DFT results

NbRh3 in contact with ZnS(110)
functional: r2SCAN with HSE06 band edges
remark: this method failed its lab check
Φ_Bn: 1.30 eV
Φ_Bp: 2.06 eV

Pb(001) on top of TiO2(101) (anatase structure)
functional: r2SCAN+rVV10 with HSE06 band edges
Φ_Bn: 0.21 eV